DFT results

According to DFT (r2SCAN), monoclinic InAg<sub>2</sub> [#15] (remark: metallic, and in good metals electrons carry most of the heat) has an electronic thermal conductivity at 300 K from the Wiedemann–Franz law (PBEsol) of 110 W/mK, a Pugh ratio (K/G) of 3.32, a longitudinal wave velocity of 3.51 km s⁻¹, a transverse sound velocity of 1.63 km s⁻¹, a mean sound speed of 1.83 km s⁻¹, a Debye temperature of 205 K and an amorphous limit of the lattice thermal conductivity of 0.53 W/mK.

At the DFT (r2SCAN) level, tetragonal Sn<sub>3</sub>ZnPt<sub>4</sub>Sr<sub>2</sub> [#115] shows a 5d orbital population per Pt atom (occupied states) of 9.2, a centroid of the occupied Pt 5d PDOS (E<sub>F</sub> = 0) of -3.32 eV, a 3d orbital population per Zn atom (occupied states) of 10, a centroid of the occupied Zn 3d PDOS (E<sub>F</sub> = 0) of -7.28 eV, a 5s orbital population per Sn atom (occupied states) of 1.5 and a centroid of the occupied Sn 5s PDOS (E<sub>F</sub> = 0) of -7.85 eV.